{"compound": "hexagonal Nd3FeGaS7", "space_group": "#173", "method": "r²SCAN", "TMF (4f moments excluded) [K]": 283, "Curie-Weiss temperature ΘCW (4f moments not included) [K]": -288, "spin-wave bandwidth [meV]": 37}